First-principles data

Within HSE, ZnSb2 (I4122) (on the lattice of CdSb2) is found to have a DOS near E_F (about ±0.2 eV) of 0.119 states/eV per atom. A (10-10)-oriented surface of hexagonal Ir3La2Ru (P6_3/mmc) (14.1-Å-thick slab) was studied in BLYP, where its DOS near E_F (about ±0.2 eV) equals 0.843 states/eV per atom. Within LAK, Nb2TiAu2 (I4/mmm) (on the lattice of Nb2VAu2) is found to have a DOS near E_F (about ±0.2 eV) of 0.899 states/eV per atom. trigonal Al3Co4Ni2 (P-3m1) was studied in r2SCAN+rVV10, where its DOS near E_F (about ±0.2 eV) equals 0.596 states/eV per atom, its spin polarization around the Fermi energy equals -47.13 % and its maximum atom-resolved spin moment equals 1.533 Bohr magnetons.